Q: What does DFT-r2SCAN give for yttrium aluminum boride (Y₂AlB₂) in No. 65?
A: The product of resistivity and electron mean free path along the least favourable axis is 26.8 ×10⁻¹⁶ Ω m².

Task: estimate the DFT-r2SCAN result for intermetallic FePtAl in No. 63.
Answer: product of resistivity and electron mean free path along the least favourable axis 23.6 ×10⁻¹⁶ Ω m² and current spin polarisation P 30 %

Task: estimate the DFT-r2SCAN result for Pd6AlSe2 in I4mm.
Answer: product of resistivity and electron mean free path along the least favourable axis 49.2 ×10⁻¹⁶ Ω m²

Task: estimate the DFT-r2SCAN result for La2IrAl8 in P4/mmm.
Answer: product of resistivity and electron mean free path along the least favourable axis 35.6 ×10⁻¹⁶ Ω m²

Q: What does DFT-r2SCAN give for intermetallic Sc₃Ni₈Pd in No. 160?
A: The product of resistivity and electron mean free path along the least favourable axis is 17.7 ×10⁻¹⁶ Ω m² and the current spin polarisation P is 8 %.

Q: What does DFT-r2SCAN give for tantalum cobalt phosphide (Ta₂CoP) in No. 38?
A: The product of resistivity and electron mean free path along the least favourable axis is 19.7 ×10⁻¹⁶ Ω m².

Q: What does DFT-r2SCAN give for intermetallic Au₆In₅ in No. 65?
A: The product of resistivity and electron mean free path along the least favourable axis is 17.6 ×10⁻¹⁶ Ω m².

Q: What does DFT-r2SCAN give for Nb₂BP in No. 194?
A: The product of resistivity and electron mean free path along the least favourable axis is 26.5 ×10⁻¹⁶ Ω m².